crystal, symmetry, method, modulus of elasticity [GPa]
niobium dioxide (NbO2), "I4_1/amd, #141", r2SCAN meta-GGA, 258